Computed values

NaLaCu2Sb2 (P-6m2) by r2SCAN meta-GGA → logarithmic mean energy of the phonons that couple in r2SCAN 10.5 meV, product of λ and the phonons' mean square energy in r2SCAN 29 meV²